DFT results

When SrLaAuZn (F-43m) is calculated with DFT-r2SCAN, the ⟨q_Bader⟩(Sr) is 1.30 e, the ⟨q_Bader⟩(La) is 1.35 e, the ⟨q_Bader⟩(Au) is -1.66 e and the ⟨q_Bader⟩(Zn) is -0.98 e.

We ran DFT-r2SCAN on BaWN3 (P21/c) and found that its ⟨q_Bader⟩(Ba) is 1.52 e, its ⟨q_Bader⟩(W) is 2.33 e and its ⟨q_Bader⟩(N) is -1.28 e.

When NdGaO3 (Pnma) is calculated with DFT-r2SCAN, the ⟨q_Bader⟩(Nd) is 2.21 e, the ⟨q_Bader⟩(Ga) is 1.99 e and the ⟨q_Bader⟩(O) is -1.40 e.

When Li3Ta12O31 (Pm) is calculated with DFT-r2SCAN, the ⟨q_Bader⟩(Li) is 0.91 e, the ⟨q_Bader⟩(Ta) is 3.02 e and the ⟨q_Bader⟩(O) is -1.26 e.